{"compound": "AlSb", "space_group": "F-43m", "system": "Al on Sb's site", "method": "HSE", "remark": "further charges may be stable", "ZPL for capture of a valence-band hole (initial charge state -2) [eV]": 0.99, "relaxation energy E_rel (hole capture, initial charge -2) [eV]": 0.21, "average phonon energy ⟨ħω⟩ for hole trapping at a defect of charge -2 [meV]": 35, "HR factor S, lower limit (h⁺ capture, charge state -2)": 6.2, "classical hole capture barrier (q = -2) [eV]": 0.71, "peak emission energy E_em for hole capture at charge -2 (if radiative) [eV]": 0.78}
{"compound": "tungsten molybdenum sulfide (WMoS4)", "space_group": "Amm2", "system": "Ni atom occupying a W lattice site (NiW)", "method": "r2SCAN+rVV10 with HSE06 band edges", "zero-phonon line for electron capture in charge state 0 [eV]": 0.96, "lattice reorganization energy λ (e⁻ capture, initial q = 0) [eV]": 0.04, "free-to-bound emission peak (radiative electron capture, initial q = 0) [eV]": 0.92, "emission FWHM at 300 K for electron capture in charge state 0 [eV]": 0.11}